According to r²SCAN, Ag₆In₂Sr (No. 123) has an average net Bader charge per Sr atom of 1.42 e, an average net Bader charge per Ag atom of -0.19 e and an average net Bader charge per In atom of -0.15 e.
According to HSE, O vacancy in Mg3ZnO4 (Cm) (site 2a at 0.3 0 0.3) (remark: further charges may be stable) has a (2+/+) defect level above the top of the valence band of 2.22 eV, a (2+/+) defect level below the bottom of the conduction band of 2.10 eV, a (+/0) defect level above the top of the valence band of 2.32 eV and a (+/0) defect level below the bottom of the conduction band of 2.00 eV.
At the GGA-PBEsol level, MgIn2SeS2Te (P1) (on the lattice of MgGa2SeS2Te) shows a minimum optical phonon frequency ω_min at the Γ point (imaginary modes negative) of 58.15 cm⁻¹.
According to r2SCAN+rVV10, TlTaOI4 (C2) has an electron effective mass m* (in-plane) of 0.43 m_0, a m_e* (DOS) of 2.2 m_0, an effective density of states in the conduction band at 300 K of 8e+19 cm^-3, an energy separation between the two lowest conduction bands of 2.23 eV, a hole effective mass m_p* of 0.74 m_0 and an in-plane hole effective mass m*_h,∥ of 0.60 m_0.
According to r2SCAN+rVV10, CsYbGeTe3 (Cmcm) has a spin polarization of the current of 37 %.
According to HSE, a N-site vacancy (V(N)) in Al₃N₄Y (No. 8) (2a (0.57, 0, 0.27)) (remark: further charges may be stable) has an emission FWHM at 300 K for electron capture in charge state +2 of 0.54 eV.
According to r2SCAN+rVV10, MgSb3Te2 (P-3m1) has a shear modulus G of 16 GPa and a tensile modulus of 44 GPa.
According to HSE, AgInPdSc (No. 119) (in the ScIrPdIn lattice) has a minimum optical phonon frequency ω_min at the Γ point (imaginary modes negative) of 113.0 cm⁻¹.
At the G0W0@r2SCAN, before the exciton level, C₁₆H₂₀B₂N₂ (No. 14) shows a one-shot GW bandgap before subtracting the exciton binding energy of 3.55 eV.
According to r2SCAN+rVV10, C₄O₄Ru (No. 72) has a minimum optical phonon frequency ω_min at the Γ point (imaginary modes negative) of 44.05 cm⁻¹.
According to r²SCAN, Tl2Ba2AgO6 (C2/m) has a volume-normalized absorption cross section of a small nanosphere in water (400–700 nm) of 5.3 μm²/μm³ and a volume-normalized absorption cross section of a small nanosphere in water (700–1350 nm) of 18 μm²/μm³.
According to BEEF-vdW, Cu3Au-type Cu₃Pd has a ΔH_f of -0.10 eV atom⁻¹.
At the GGA-PBEsol level, CoF2 (Pa-3) (spins tetrahedral) shows a mean NN distance of 2.030 Å.
According to RS-DDH+SOC, a neutral Te-site vacancy (V(Te)) (site 2 of 4) in Cd₅MgS₂Te₄ (No. 1) (periodic cell with 24 atoms) has a theoretical largest gap near E_F of 1.617 eV and a theoretical energy gap between occupied and unoccupied states of 1.617 eV.
At the r²SCAN level, the (001) facet of BaCuO₇P₂ (No. 2) (outermost layer CuPO₃, subsurface O) shows a local moment on the copper atoms nearest the surface of 0.63 μB.
At the MACE-MPA-0 (machine-learned potential) level, Hg₂Mg₂SeTe₃ (No. 156) (in the Cd₂Hg₂SeTe₃ lattice) shows a minimum optical phonon frequency ω_min at the Γ point (imaginary modes negative) of 23.56 cm⁻¹.